{"compound": "yttrium oxybromide", "space_group": "P4/nmm", "method": "r²SCAN+rVV10", "cell volume [Å³]": 120.7, "number of atoms in the cell": 6}
{"compound": "GaAl3As2BiSb", "space_group": "Cm", "method": "r2SCAN meta-GGA", "unit cell volume [Å³]": 424.9, "number of atoms in the cell": 16}
{"compound": "Li8Pt4GaSb3", "space_group": "P-43m", "method": "r2SCAN meta-GGA", "conventional cell volume (16 atoms) [Å³]": 243.2, "volume per atom [Å³]": 15.20}
{"compound": "AgLaO3", "space_group": "Ama2", "method": "SevenNet-l3i5 (machine-learned potential)", "cell volume V (20 atoms) [Å³]": 309.6}
{"compound": "W9Cu", "space_group": "Cmmm", "method": "DFT (PBEsol)", "cell volume (Z = 2) [Å³]": 306.3, "volume per atom [Å³]": 15.31}
{"compound": "scandium monotelluride", "space_group": "P4/nmm", "method": "PET-OMAD-S (machine-learned potential)", "cell volume [Å³]": 96.08, "number of atoms in the cell": 4, "volume per atom [Å³]": 24.02}
{"compound": "Mo2NbTa2Ti4", "space_group": "P-1", "method": "r2SCAN meta-GGA", "volume of the conventional unit cell [Å³]": 152.3, "number of atoms in the cell": 9}
{"compound": "NbTa2Si6", "space_group": "C222", "method": "DFT (PBEsol)", "cell volume V (Z = 2) [Å³]": 258.8, "volume per atom [Å³]": 14.38}